DFT results

* Al5O6(BO3) (space group Cmc21), electrons: HSE06+SOC maximum PF/τ at 300 K 2.9 ×10¹⁰ W/(m K² s), maximum PF/τ at 600 K 8.1 ×10¹⁰ W/(m K² s), maximum PF/τ at 900 K 15 ×10¹⁰ W/(m K² s)